When AlGa2B2P5 (Imm2) is calculated with HSE06, the computed band gap is 1.14 eV.

We ran r2SCAN+rVV10 on BaYCuTe₃ (P2₁/m) and found that its bulk modulus K is 39 GPa.

We ran r2SCAN+rVV10 on Cs₃NpPu₃Te₈ (R-3m) and found that its site-projected magnetic moment of Np is 3.34 μ_B and its site-projected magnetic moment of Pu is 4.96 μ_B.

We ran r2SCAN on Ti₂PtZn (I4/mmm) and found that its magnetic transition temperature (MFA) is 334 K and its magnon bandwidth is 476 meV.

We ran r2SCAN with HSE06's shift on amorphous Ge–Si–Se (40 at.% Ge, 22 at.% Si and 38 at.% Se) (remark: a learned potential made the glass; this method failed a lab check: Tauc gap, between like materials) and found that its computed Tauc bandgap E_g is 0.975 eV.

When YHf₃N₄ (10-10) (P6₃/mmc) is calculated with r2SCAN, the surface energy γ is 2.04 J/m2.

When TaVO₅ (P2₁/c) is calculated with r2SCAN, the electron Fröhlich parameter α_e is 2.43, the stabilisation energy of the electron polaron is 195 meV, the electron polaron effective mass is 1.3 m_0, the Frohlich coupling strength for holes is 5.51 and the average longitudinal optical (LO) phonon energy is 78 meV.

We ran r2SCAN+rVV10 on Sm₃Bi₇ (Immm) and found that its first-neighbor distance r(Bi–Bi) is 3.17 angstrom and its shortest Sm–Bi bond length is 3.23 angstrom.

When Ge₄PbC₃ (P3m1) (fixed Ge₄SnC₃ cell) is calculated with PBEsol, the lowest zone-center optical phonon frequency (negative if imaginary) is 48.85 cm⁻¹.

We ran r2SCAN on ErRu₂P₂ (I4/mmm) and found that its shear modulus is 110 GPa, its Young modulus is 276 GPa, its Poisson's coefficient ν is 0.25, its density ρ is 9.37 g/cm3, its bulk modulus B is 183 GPa and its A^U is 0.22.

We ran r2SCAN on HfVFe₄ (F-43m) and found that its R at λ = 450 nm is 54 %, its R at λ = 550 nm is 66 %, its R at λ = 633 nm is 62 % and its R at λ = 650 nm is 63 %.

When Y₄AlSe₃ (Pm-3m) is calculated with r2SCAN, the reflectance dip wavelength is 560 nm and the reflectance at the dip minimum is 31 %.

When ferrous titanate (P1) is calculated with r2SCAN+U, the one-dimensional rms displacement of Fe atoms at 0 K is 0.042 angstrom, the one-dimensional rms displacement of Ti atoms at 0 K is 0.039 angstrom and the one-dimensional rms displacement of O atoms at 0 K is 0.054 angstrom.

We ran r2SCAN on Ca2TaN3 (C2/m) and found that its formation energy per atom is -1.45 eV per atom.

We ran perturbation theory (r2SCAN) on Cu₃TaTe₂Se₂ (Cmm2) and found that its ε_∞ used in AMSET is 7.8.

We ran HSE06 on the (101) surface of V5GaGe2 (I4/mcm) (4.3 Å film) and found that its work function φ is 4.34 eV.

When LiTiPdGa (F-43m) is calculated with r2SCAN, the shear modulus is 67.4 GPa, the Young modulus is 172 GPa, the Poisson's coefficient ν is 0.28, the density ρ is 6.78 g/cm3, the bulk modulus B is 128 GPa and the A^U is 2.2.

We ran r2SCAN+rVV10 on Sr₄RhCuZn₂ (P-6m2) and found that its Re(ε) at 633 nm is -7.0 and its dielectric loss factor ε″ at 633 nm wavelength is 8.8.

We ran r2SCAN with HSE06 band edges on a vacant tantalum site (Va_Ta) in β-tantalum oxynitride (under the most favorable growth conditions for the defect) and found that its formation energy at the VBM for charge state +3 is 4.21 eV, its formation energy at the VBM for charge state +2 is 6.37 eV, its formation energy at the VBM for charge state +1 is 7.00 eV, its formation energy at the VBM for charge state 0 is 9.24 eV, its formation energy at the VBM for charge state -1 is 11.18 eV and its formation energy at the VBM for charge state -2 is 13.03 eV.

When La₂SnN (Cccm) is calculated with r2SCAN+rVV10, the C11 is 41.2 GPa, the C12 is 40.9 GPa, the C13 is 17.7 GPa, the C22 is 75.8 GPa, the C23 is 24.3 GPa and the C33 is 99.5 GPa.

We ran r2SCAN+rVV10 on C₂₂H₁₈CuLu₂N₂O₁₈ (P-1) and found that its hull distance is 154 meV atom⁻¹, its cohesive energy E_c is 5.40 eV per atom and its density ρ is 2.70 g/cm3.

We ran AMSET without the carriers' screening of phonons (r2SCAN's bands fitted to HSE06's, with spin-orbit coupling) on Li₂SiSe₃ (Cc) and found that its ratio of POP to total scattering rate for electrons in the pristine crystal at T = 600 K is 74 %, its AMSET peak σS² along the most favourable axis divided by σS² along the least favourable axis at equal n-type doping and 600 K is 3.6, its n-type PF_max at 600 K (AMSET, best axis) is 10.3 μW/(cm K²), its electron conductivity σ_n at 600 K (10¹⁹ electrons/cm³, AMSET) is 4 S/cm and its μ_e (n = 10¹⁹ cm⁻³, 600 K, AMSET) is 2 cm² V⁻¹ s⁻¹.

When MgPd₃Ag₂ (P-3m1) is calculated with PET-OMat-S (machine-learned potential) (remark: without LO-TO splitting), the maximum zone-center phonon frequency (no LO-TO splitting) is 238 cm⁻¹.

When chalcopyrite copper aluminium diselenide is calculated with HSE06, the computed band gap is 2.28 eV. Measurements on it find a band gap of 2.6 eV.

When 1T-tantalum ditelluride (P-3m1) is calculated with rev-vdW-DF2, the bulk modulus K is 37 GPa.

When CaY2Te4 (P2/m) is calculated with r2SCAN+SOC (remark: The undoped crystal's own electrons and holes change the coefficient by 10 μV/K or more up to 10¹⁹ per cm³ at 900 K, and the second set's often at heavier doping and lower temperature too. Those values hang on the gap, and on giving electrons and holes the same relaxation time. r2SCAN usually makes a gap too narrow. HSE06 gives these bands a gap of 0.90 eV), the smallest eigenvalue of the σ/τ tensor at zero doping and 300 K is 2.9e-06 ×10¹⁸ per Ω m s, the smallest eigenvalue of the σ/τ tensor at zero doping and 600 K is 0.0046 ×10¹⁸ per Ω m s and the smallest eigenvalue of the σ/τ tensor at zero doping and 900 K is 0.079 ×10¹⁸ per Ω m s.

We ran r2SCAN on PrCo12B6 (R-3m) and found that its DOS(E_F) is 0.54 per eV per atom.

When a bilayer with PtS₂ on top of BiI₃ is calculated with r2SCAN+rVV10 with HSE06 band edges (remark: this method failed a lab check: barrier for holes), the valence band offset (bottom layer relative to the top layer) is 0.0357 eV.

We ran r2SCAN on ordered Cu₂Zn₀.₅Cd₀.₅AlTe₄ (Amm2) (under biaxial strain of -1% in the (001) plane) and found that its lattice parameter along the a axis is 8.447 angstrom, its cell parameter along the b axis is 8.432 angstrom, its c lattice constant is 12.40 angstrom, its density ρ is 5.665 g/cm3, its ⟨d_NN⟩ is 2.591 angstrom and its smallest first-neighbour distance of cadmium is 2.786 angstrom.

We ran r2SCAN on Y₃MgPd₂ (P4/mmm) and found that its average volume of yttrium atoms by Bader partitioning is 18.0 Å^3, its average volume of magnesium atoms by Bader partitioning is 28.1 Å^3 and its average volume of palladium atoms by Bader partitioning is 29.7 Å^3.

We ran r2SCAN on Sr₂ZnF₂ (I4/mmm) and found that its volume is 22.8 Å³ per atom.

We ran r2SCAN+U on SrCaCo(PO₄)₂ (P-1) and found that its c_V(298 K) is 0.593 kJ/(kg K).